First-principles data

With PBEsol on HSE06 bands with spin–orbit coupling, we obtain for Sr2AuAs (Fm-3m) an electron mobility (directional average, 300 K) of 350.6 cm²/Vs and a Tr(μ_h)/3 at T = 300 K of 321.2 cm²/Vs.
Calculations on In5GaAl2N2P6 (Cm) with GGA-PBEsol yield an average volume per atom of 21 Å^3/atom.